{"compound": "CaPd(BO3)2", "space_group": "R-3, rhombohedral", "method": "r2SCAN", "in-plane electron effective mass m*_ab [m_e]": 3.4, "c-axis electron effective mass [m_e]": 4.2}